Simulation summary

Within r2SCAN+rVV10, Hf1 O3 Sn1 (No. 148) is found to have a total spin moment per formula unit of 0.00 μB.

thiospinel CuRh<sub>2</sub>S<sub>4</sub> was studied in r2SCAN, where its magnetic moment equals 0.00 μB per formula unit.

Fe3 Te3 Tl1 (No. 176) was studied in WC, where its net moment per formula unit equals 6.05 μB.

Within r2SCAN, B2 Li8 O7 (No. 2) is found to have a total magnetic moment per formula unit of 0.00 μB.

Within HSE06+D3, Ag1 Ga1 Se3 Zn1 (No. 8) is found to have a magnetic moment of 0.00 μB/formula unit.

Within r2SCAN, Ge1 Sc1 Si1 (No. 63) is found to have a net magnetic moment of 0.00 μB/formula unit.

Ca1 Sb4 Ti2 V1 (No. 69) was studied in r2SCAN, where its magnetic moment per formula unit equals 0.00 μB.

Within PBEsol, Au1 Ni1 O2 (No. 194) is found to have a magnetic moment of 0.84 μB/formula unit.

Within PBEsol, Ba1 In1 O1 (No. 51) is found to have a net magnetic moment of 0.00 μB per formula unit.

Within r2SCAN, Ag1 Sr1 Te3 Y1 (No. 62) is found to have a total magnetic moment per formula unit of 0.00 μB.

Within PBEsol, nickel(II) telluride (No. 129) is found to have a net magnetic moment of 0.00 μB/formula unit.

Within r2SCAN, half-Heusler LiInGe (No. 216) is found to have a magnetic moment per formula unit of 0.00 μB.

O5 Sn3 Ti1 (No. 14) was studied in r2SCAN+rVV10, where its magnetic moment equals 0.00 μB/formula unit.

Mo1 N32 Sr32 V7 (No. 1) was studied in r2SCAN, where its total magnetic moment equals 1.00 μB per formula unit.

K3 Os1 S4 (No. 139) was studied in PBEsol (remark: another spin order may be lower), where its total spin moment equals 0.63 μB/formula unit.

Cs2 Ge2 O3 (No. 199) was studied in r2SCAN, where its total magnetic moment per formula unit equals 0.00 μB.

Within r2SCAN+rVV10, UPTe (I4/mmm) is found to have a total magnetic moment of 0.00 μB per formula unit.

NH4GeH2Cl (P-1) was studied in r2SCAN+rVV10, where its total magnetic moment equals 0.00 μB per formula unit.

Au3 Hg1 Nb2 V10 (No. 47) was studied in PBEsol (remark: the magnetic order is undecided), where its total magnetic moment per formula unit equals 2.7 μB.

NaAuF4 (P42/m) was studied in r2SCAN, where its net moment m per formula unit equals 0.00 μB.

cesium chromate (No. 63) was studied in r2SCAN, where its total spin moment equals 0.00 μB per formula unit.

Within PBEsol, Fe3 Mn1 Ni1 Pd3 (No. 25) (remark: another spin order may be lower) is found to have a total spin moment of 13.69 μB per formula unit.

PbTeSe3 (P21/c) was studied in r2SCANh, where its net moment equals 0.00 μB/formula unit.

La1 Ni2 P2 (No. 139) was studied in r2SCAN, where its total magnetic moment equals 0.00 μB per formula unit.

ThAlGe (I41md) was studied in r2SCAN, where its total spin moment equals 0.00 μB/formula unit.

LiNpSe2 (R-3m) was studied in r2SCAN, where its total spin moment per formula unit equals 4.0 μB.

Cl2 Ni3 O10 Se4 (No. 12) was studied in r2SCAN+U, where its total spin moment equals 2.00 μB per formula unit.

Within r2SCAN, Ni2 P2 Sc1 (No. 139) is found to have a total magnetic moment of 0.00 μB per formula unit.

Within WC, Co1 Fe1 Ni1 Pt1 (No. 47) is found to have a magnetic moment per formula unit of 5.51 μB.

Ge1 In1 O6 Ta1 (No. 149) was studied in r2SCAN, where its net magnetic moment equals 0.00 μB per formula unit.

Within PBE, Ni2HfMnO6 (R3) (remark: not the ground state) is found to have a magnetic moment of 4.14 μB per formula unit.

Hf7Sn8OsF48 (I4/mmm) was studied in r2SCAN0 (remark: the magnetic order is undecided), where its magnetic moment equals 2.00 μB per formula unit.